First-principles data

At the DFT-r2SCAN level, the Pt-Ga compound PtGa (P6<sub>3</sub>/mmc, No. 194) shows a total magnetic moment per formula unit of 0.00 μB.
At the WC level, nickel aluminum germanide (Ni<sub>9</sub>Al<sub>2</sub>Ge) (P-3m1, No. 164) shows a net magnetic moment of 0.00 μB per formula unit.